Computed values

compound	symmetry	theory	result
Pt2Zr2SiGe	Pmn21, #31	PET-OMat-S (machine-learned potential)	cell volume V 203.6 Å³; number of formula units Z 2; volume per atom 16.97 Å³
Na3AgCl3Br	Pm-3m	PET-MAD-S 1.6 (machine-learned potential)	cell volume V (Z = 1) 183.2 Å³
IrV5Si2	Pm, #6	r²SCAN	cell volume V (16 atoms) 204.5 Å³
LiAgB2C2	P-3m1	PBE	cell volume V 53.17 Å³; number of atoms in the cell 6
MgK2Cl2I2	I4/mmm, #139	r²SCAN	cell volume V (Z = 2) 449.2 Å³; volume per atom 32.09 Å³
ZrTeO4	P2/c, #13	r²SCAN	cell volume V (Z = 2) 174.8 Å³
Ti5Si2C3 MAX phase	-	r²SCAN	cell volume V (hexagonal axes, Z = 3) 370.5 Å³
alpha-zirconium	P63/mmc, #194	MACE-MPA-0 (machine-learned potential)	cell volume V 46.93 Å³; number of atoms in the cell 2